First-principles data

r2SCAN meta-GGA run on amorphous Si79Sc21 oxide (remark: a learned potential made the glass) finished: ΔE_f = -3.045 eV atom⁻¹
r2SCAN meta-GGA run on a-SiScON (29.3 at.% Si, 9.8 at.% Sc, 36.6 at.% O and 24.4 at.% N) (remark: a learned potential made the glass) finished: ΔE_f = -2.277 eV atom⁻¹
r2SCAN meta-GGA run on a-Si-Ta-O (cation ratio Si:Ta = 86:14) (remark: a learned potential made the glass) finished: ΔE_f = -2.920 eV atom⁻¹
r2SCAN meta-GGA run on a-SiYON (32.1 at.% Si, 2.8 at.% Y, 58.6 at.% O and 6.5 at.% N) (remark: a learned potential made the glass) finished: ΔE_f = -2.738 eV atom⁻¹
r2SCAN meta-GGA run on amorphous aluminum lanthanum tantalum silicon oxide (Al0.52La0.29Ta0.1Si0.09O1.645) (remark: a learned potential made the glass) finished: ΔE_f = -3.298 eV atom⁻¹
r2SCAN meta-GGA run on amorphous Si68La21Al11 oxynitride with 33% N (remark: a learned potential made the glass) finished: ΔE_f = -2.437 eV atom⁻¹
r2SCAN meta-GGA run on a-SiAlSrON (24.3 at.% Si, 10.7 at.% Al, 1.8 at.% Sr, 56.9 at.% O and 6.3 at.% N) (remark: a learned potential made the glass) finished: ΔE_f = -2.769 eV atom⁻¹
r2SCAN meta-GGA run on amorphous Si49Al28Ta13Sc10 oxynitride with 6% N (remark: a learned potential made the glass) finished: ΔE_f = -2.900 eV atom⁻¹
r2SCAN+D3 run on a-As-Se-Te-Ga (30.2 at.% Se, 21.8 at.% Te and 9 at.% Ga, balance As) (remark: a learned potential made the glass) finished: ΔE_f = -0.071 eV atom⁻¹
r2SCAN+D3 run on amorphous As44Te56 (remark: a learned potential made the glass) finished: ΔE_f = 0.116 eV atom⁻¹
r2SCAN+D3 run on a-Te-Si-Sb (12 at.% Si and 11 at.% Sb, balance Te) (remark: a learned potential made the glass) finished: ΔE_f = 0.040 eV atom⁻¹
r2SCAN meta-GGA run on a-SiTaAlON (16.3 at.% Si, 13.7 at.% Ta, 6.1 at.% Al, 39.6 at.% O and 24.3 at.% N) (remark: a learned potential made the glass) finished: ΔE_f = -2.127 eV atom⁻¹